First-principles data

ZnPtMg2 [Fm-3m]
functional: r2SCAN
cell volume V: 257.3 Å³
number of atoms in the cell: 16
volume per atom: 16.08 Å³